DFT results

crystal	symmetry	functional	result
ZrHf₂Mg₂Na	P6̄m2	r2SCAN+rVV10	unit cell volume 142.3 Å³; number of formula units Z 1
Ti₂SeBr₄	C2/m	r2SCAN+U+rVV10	unit cell volume (14 atoms) 377.7 Å³
Ba₄SbBr₅	C2/m	HSE06	unit cell volume 821.3 Å³; number of atoms in the cell 20
HfN	P63/mmc	PBE	unit cell volume 48.55 Å³; number of formula units Z 2; volume per atom 12.14 Å³
Sn₄Hg₆Na₃F₂₃	P1	r²SCAN	unit cell volume (36 atoms) 604.4 Å³; volume per atom 16.79 Å³
RhRuSr₂Si₂	P4̄m2	r²SCAN	unit cell volume (Z = 1) 149.0 Å³; volume per atom 24.83 Å³
Hf2TiAlC4	Pmmm	HSE06	unit cell volume 91.06 Å³; number of formula units Z 1
fluorite cadmium fluoride	Fm3̄m	LDA	unit cell volume 148.1 Å³; number of atoms in the cell 12; volume per atom 12.34 Å³
InRuCa₂	C2/m	r²SCAN	unit cell volume (16 atoms) 457.8 Å³
Sn₂SrCaO₆	P4/mmm	PBEsol	unit cell volume 132.6 Å³; number of atoms in the cell 10
HfBaO₂S	P4/mmm	PBEsol	unit cell volume (Z = 1) 89.33 Å³; volume per atom 17.87 Å³
Zn₂PdZr₂	C2/m	r²SCAN	unit cell volume 354.4 Å³; number of formula units Z 4; volume per atom 17.72 Å³